Calculated properties

According to PET-OMat-S (machine-learned potential), Ga<sub>8</sub>P<sub>5</sub>As<sub>3</sub> [No. 6] has a cell volume of 350.9 Å³, a number of formula units Z of 1 and a volume per atom of 21.93 Å³.